Calculated properties

Q: What does DFT (r2SCAN) give for Pt3PdFe3 [R3] (remark: another spin order may be lower)?
A: The total spin moment is 10.74 μB/formula unit.